Calculated properties

compound; space group; functional; mean atoms-in-molecules (AIM) basin volume for Ti [Å3]; mean atoms-in-molecules (AIM) basin volume for Ni [Å3]; mean atoms-in-molecules (AIM) basin volume for Cu [Å3]
Ti2Ni2Cu3; C2/m; r2SCAN; 9.6; 13.9; 13.2